Simulation summary

| formula | space group | system | method | VBM-referenced binding energy (BE) [eV] |
|---|---|---|---|---|
| gamma-gallium(II) selenide | - | gallium 2p3/2 core state | HSE06 | 1114.21 |
| cubic lanthanum aluminum oxide | Pm-3m | aluminum 2p3/2 core state | HSE06 | 70.86 |